{"formula": "monoclinic CdZn5STe3Se2", "sg": "Cm, #8", "xc": "AM05", "volume of the unit cell [Å³]": 614.7, "number of atoms in the cell": 24, "volume per atom [Å³]": 25.61}
{"formula": "Tl3PbF5", "sg": "P4/nmm", "xc": "r2SCAN+rVV10", "volume of the unit cell (18 atoms) [Å³]": 360.9, "volume per atom [Å³]": 20.05}
{"formula": "monoclinic La3BiMn8O20 (lanthanum bismuth manganese oxide)", "sg": "Pm, #6", "xc": "r2SCAN+U", "volume of the conventional unit cell (Z = 1) [Å³]": 381.8}
{"formula": "CaBiSeS", "sg": "R3m", "xc": "DFT-r2SCAN", "unit-cell volume (hexagonal axes) [Å³]": 317.0, "number of atoms in the cell": 12}